DFT results

At the PET-OMAD-S (machine-learned potential) level, Al5P2As2Sb (R3m) shows a cell volume (hexagonal axes) of 688.9 Å³ and a number of formula units Z of 3.
According to PET-OMAD-S+D3(BJ) (machine-learned potential), CuF$_3$ (R$\bar{3}$c, rhombohedral) has a volume of the unit cell (hexagonal axes) of 275.3 Å³, a number of atoms in the cell of 24 and a volume per atom of 11.47 Å³.
According to HSE06, Ta2Nb4Mo3W3 (I4/mmm) has a volume of the unit cell of 397.4 Å³ and a number of atoms in the cell of 24.
According to GGA-PBE, Zn$_2$In$_2$O$_5$ (P6$_3$/mmc, hexagonal) has a cell volume of 242.5 Å³ and a number of formula units Z of 2.
At the PET-OMat-S (machine-learned potential) level, Ca$_3$Zn$_3$BiAs$_2$H$_3$ (R3, rhombohedral) shows a volume of the unit cell (hexagonal axes) of 672.3 Å³, a number of formula units Z of 3 and a volume per atom of 18.67 Å³.
According to r²SCAN, TiAu$_2$ (I4/mmm, tetragonal) has a volume of the conventional unit cell of 101.9 Å³ and a number of atoms in the cell of 6.
At the r²SCAN level, Sc$_3$Ru$_2$Ga (P4/mmm, tetragonal) shows a unit-cell volume of 102.8 Å³ and a number of atoms in the cell of 6.
According to PET-OMAD-S (machine-learned potential), Ta$_3$W$_4$Nb (Pmm2, orthorhombic) has a unit cell volume of 135.1 Å³ and a number of formula units Z of 1.
According to r2SCAN+U, melilite-type Ba$_2$CuGe$_2$O$_7$ has a unit cell volume of 392.9 Å³ and a number of atoms in the cell of 24.
At the optPBE-vdW level, Al3Ga (Pm-3m) shows a unit cell volume of 68.62 Å³, a number of atoms in the cell of 4 and a volume per atom of 17.16 Å³.
According to SevenNet-0 (machine-learned potential), NbPtNi$_2$Al$_4$ (R3m, rhombohedral) has a conventional cell volume (hexagonal axes) of 333.8 Å³ and a number of atoms in the cell of 24.
According to GAM, InAlTe$_2$ (C2/m, monoclinic) (remark: doubtful: it relaxed to a cell whose proportions differ from the given one's by over 8%) has a volume of the unit cell of 253.0 Å³ and a number of atoms in the cell of 8.
At the r²SCAN level, monoclinic Cu$_2$SiS$_3$ shows a cell volume (Z = 4) of 418.1 Å³ and a volume per atom of 17.42 Å³.
At the PET-OMat-S (machine-learned potential) level, Li$_2$Na$_2$ZrS$_3$Se (P1, triclinic) shows a conventional cell volume (9 atoms) of 245.1 Å³ and a volume per atom of 27.23 Å³.
According to PET-OMat-S+D3(BJ) (machine-learned potential), chalcopyrite CuInS$_2$ has a unit cell volume (16 atoms) of 334.4 Å³.
According to r²SCAN, hexagonal Al$_4$SiC$_4$ has a conventional cell volume (Z = 2) of 201.6 Å³.